* Pb₂TmNa (space group P4/mmm): r2SCAN meta-GGA cell volume 111.7 Å³, number of atoms in the cell 4
* Hf₃Si₂N (space group P3̄m1): r2SCAN meta-GGA (remark: doubtful: it relaxed to a cell whose proportions differ from the given one's by over 8%) cell volume 97.83 Å³, number of formula units Z 1, volume per atom 16.31 Å³
* Al₅Ni₂ (space group C2/m): DFT (PBEsol) cell volume (Z = 2) 192.9 Å³, volume per atom 13.78 Å³
* Y₂La₄Ge₃Se₃ (space group C2/m): PET-OMat-S (machine-learned potential) cell volume 680.1 Å³, number of formula units Z 2, volume per atom 28.34 Å³